* CSi7 [Pm]: DFT (r2SCAN) unit cell volume (8 atoms) 138.6 Å³
* AgSnTe2 [P4/mmm]: DFT (r2SCAN) volume of the unit cell 112.3 Å³, number of formula units Z 1, volume per atom 28.08 Å³
* Al9Tl3N2 [P-3m1]: HSEsol cell volume V (Z = 1) 250.8 Å³, volume per atom 17.92 Å³
* MgNiZnAl [F-43m]: DFT (r2SCAN) unit cell volume (Z = 4) 222.4 Å³, volume per atom 13.90 Å³
* Pt2CuAg [P-3m1]: DFT-PBEsol unit cell volume (4 atoms) 58.16 Å³
* LaLuTeO6 [P2_12_12_1]: DFT (r2SCAN) conventional cell volume (36 atoms) 504.0 Å³, volume per atom 14.00 Å³
* YNi4Zn4Al4 [I4/mmm]: DFT-PBE unit cell volume (Z = 2) 370.0 Å³
* La2BiN [P4/nmm]: DFT (r2SCAN) cell volume 223.4 Å³, number of formula units Z 2, volume per atom 27.92 Å³
* C5H9DyN2O8 [C2221]: r2SCAN+rVV10 unit cell volume 1017 Å³, number of formula units Z 4
* Cu2PdGeO5 [Pmma]: DFT (r2SCAN) unit cell volume 231.1 Å³, number of formula units Z 2
* LaNbO4 [I4_1/amd]: DFT (r2SCAN) unit cell volume (24 atoms) 396.0 Å³, volume per atom 16.50 Å³
* Al5NP4 [Imm2]: GFN1-xTB (tight binding) unit cell volume 390.7 Å³, number of atoms in the cell 20
* CoP2 [P2_1/c]: HSEsol cell volume (12 atoms) 148.6 Å³
* LiBaMgGaGeN4 [P2/m]: DFT (r2SCAN) cell volume V 234.5 Å³, number of formula units Z 2, volume per atom 13.03 Å³
* pre-perovskite PbTiO3 [I4/m]: SevenNet-0 (machine-learned potential) unit cell volume 615.1 Å³, number of atoms in the cell 40
* Ba2OSe [P3m1]: PBE+D3(BJ) cell volume (4 atoms) 141.1 Å³
* pyrite-type PbO2: DFT-PBE conventional cell volume (Z = 4) 162.1 Å³
* MoWO5 [Amm2]: DFT (LDA) volume of the conventional unit cell (14 atoms) 180.5 Å³
* half-Heusler TiNiSb: DFT (r2SCAN) volume of the conventional unit cell (12 atoms) 206.5 Å³, volume per atom 17.21 Å³
* LaNd2Ta3O12 [Cmc21]: DFT (r2SCAN) volume of the unit cell 971.3 Å³, number of atoms in the cell 72
* Ni4SeTe3 [R3m]: HISS (remark: doubtful: it relaxed to a cell whose proportions differ from the given one's by over 8%) unit cell volume (hexagonal axes) 496.7 Å³, number of formula units Z 3
* cubic perovskite CsCaF3 [Pm-3m]: DFT-PBEsol unit cell volume (5 atoms) 90.98 Å³
* Ba2FePbO6 [P4/mmm]: MACE-MPA-0 (machine-learned potential) unit-cell volume 147.7 Å³, number of atoms in the cell 10, volume per atom 14.77 Å³
* Ga4NPAs2 [Aem2]: PET-OMAD-S+D3(BJ) (machine-learned potential) cell volume V (32 atoms) 578.3 Å³
* AgTlSSe [I2_12_12_1]: MACE-MPA-0 (machine-learned potential) conventional cell volume (16 atoms) 451.1 Å³, volume per atom 28.19 Å³
* PdGe2Te4 [R-3m]: r2SCAN+rVV10 unit cell volume (hexagonal axes) 557.6 Å³, number of formula units Z 3
* Ta2IrAl3 [P63/mmc]: DFT-PBEsol unit cell volume 181.4 Å³, number of atoms in the cell 12
* Pb4CoCuAg2N2 [I4/mmm]: HISS unit cell volume 408.9 Å³, number of atoms in the cell 20
* tetragonal CsO2 [I4/mmm]: DFT-PBEsol volume of the conventional unit cell 133.5 Å³, number of atoms in the cell 6
* CoGa3 [P4_2/mnm]: BEEF-vdW volume of the conventional unit cell 260.2 Å³, number of formula units Z 4, volume per atom 16.26 Å³
* Ta7W [R-3m]: r2SCAN+rVV10 conventional cell volume (hexagonal axes) 843.4 Å³, number of formula units Z 6
* HgCdSTe [R3m]: vdW-DF2 conventional cell volume (hexagonal axes) 414.4 Å³, number of formula units Z 3